{"compound": "CuInGeSe₄", "space_group": "I-4, #82", "system": "indium-site vacancy", "method": "DFT-HSE06", "remark": "further charges may be stable", "ε(1-/2-) − Ev [eV]": 0.99, "Ec − ε(1-/2-) [eV]": 0.74, "ε(2-/3-) − Ev [eV]": 1.13, "Ec − ε(2-/3-) [eV]": 0.61}
{"compound": "La₂RhGa₁₀", "space_group": "I4/mmm, #139", "method": "DFT-r2SCAN", "ε1 at 633 nm": -3.7, "imaginary part of the relative permittivity at 633 nm": 30}
{"compound": "Ca₂PtSnO₆", "space_group": "P2₁/c, #14", "system": "nitrogen incorporated on the oxygen sublattice, site 4e at 0.14 0.2 0.45", "method": "DD-RSH-CAM", "ε(0/1-) − Ev [eV]": 2.64, "Ec − ε(0/1-) [eV]": 1.07}
{"compound": "CaPt₆B₃", "space_group": "Cm, #8", "method": "DFT-r2SCAN", "average interband dielectric loss factor ε″ over the 800–2500 nm band": 51}
{"compound": "LiFeMoO₄Cl", "space_group": "P2₁/m, #11", "method": "r2SCAN+U", "average on-site plus induced spin moment μs per Fe [Bohr magnetons]": 4}
{"compound": "LaInO₃/SrZrₓTi₁₋ₓO₃ (x = 0.75) heterojunction on a (001) LaInO₃ substrate", "method": "a dielectric-dependent hybrid+SOC", "remark": "this method failed a lab check: barrier for electrons", "conduction band offset (SrZr₀.₇₅Ti₀.₂₅O₃ relative to LaInO₃) [eV]": -0.557}
{"compound": "CaReF₆", "space_group": "R-3, #148", "system": "-1.6% uniaxial strain along [0001]", "method": "DFT (LDA)", "net magnetic moment μ [μB/atom]": 0.38}
{"compound": "Zr3N4", "space_group": "Pnma", "system": "interstitial Be", "method": "a hydrogen-like model (on r2SCAN's band mass)", "remark": "a hydrogen-like estimate", "deepest defect level measured from the nearest band edge [eV]": 0.03}